[r2SCAN shifted to the HSE06 gap] GaP3O9 in Cc: refractive index extrapolated to infinite wavelength = 1.60, electronic contribution to the dielectric constant = 2.55, 589 nm refractive index = 1.61, optical birefringence (λ → ∞) = 0.017, birefringence at 589 nm = 0.017, Abbe number = 83
[r2SCAN] GePt2SbSr in P21/m, No. 11: worst-axis ρ0λ = 34.0 ×10⁻¹⁶ Ω m²
[r2SCAN+rVV10] K2Pb2S3 in I213: K 3p PDOS per atom integrated over occupied states = 6.0, potassium 3p band centre (filled states only, valence band top at zero) = -12.63 eV, Pb 6s PDOS per atom integrated over occupied states = 1.8, lead 6s band centre (filled states only, valence band top at zero) = -6.90 eV, Pb 6p PDOS per atom integrated over occupied states = 1.7, S 3p PDOS per atom integrated over occupied states = 4.9
[PET-OMat-S (machine-learned potential)] Co4MgSc in F-43m, No. 216: polycrystalline shear modulus in the Voigt-Reuss-Hill approximation = 42.96 GPa, Young's modulus (Voigt–Reuss–Hill average) = 115.2 GPa, elastic tensor component C11 = 161.4 GPa, elastic tensor component C12 = 99.79 GPa, elastic tensor component C44 = 53.66 GPa, maximum zone-centre phonon frequency ω_max of the modelled cell = 318.2 cm-1
[r2SCAN] ordered GaSb0.2As0.8 in I-4m2, No. 119 (remark: doubtful): lowest q = 0 optical phonon frequency ν_opt (minus sign if imaginary) = 53.80 cm-1
[r2SCAN] GaMgO4Sc in Imma, No. 74: DOS effective mass md* of the conduction band = 0.45 m_0, effective conduction band density of states (300 K) = 7.6e+18 cm⁻³, CB1–CB2 separation = 1.27 eV, hole effective mass mh* = 2.0 m_0, hole DOS effective mass = 3.4 m_0, NV (300 K) = 1.6e+20 cm⁻³
[HSE06] Bi5In2O12 in C2/m, No. 12: calculated spin-resolved band gap (one channel) = 1.89 eV
[r2SCAN + spin-orbit coupling] potassium hexafluoromanganate in Fm-3m, No. 225: magnetic anisotropy constant K = -0.013 MJ/m³, E_MAE = -0.011 meV per magnetic atom
[r2SCAN] Ga2Se6Zn3 in R3, No. 146: calculated band gap = 1.73 eV
[r2SCAN] LaMgYZn in F-43m, No. 216: unscreened Drude plasma frequency ħω_p = 3.02 eV, lowest-energy plasmon = 5.08 eV, plasmonic quality factor −ε1/ε2 at 633 nm = 0.12, percentage of solar radiation absorbed by an opaque slab = 43 %, luminous transmittance T_lum for a 10 nm thin film = 26 %, average interband dielectric loss factor ε″ over the 800–2500 nm band = 31
[r2SCAN+U+rVV10] Ag2Cl4Mn in I-42m, No. 121: ab-plane effective electron mass = 0.42 m_0, electron effective mass along the c axis = 0.40 m_0
[r2SCAN] Hf2ZrCo9 in R-3m, (10-14) surface: surface energy γ = 2.47 J/m²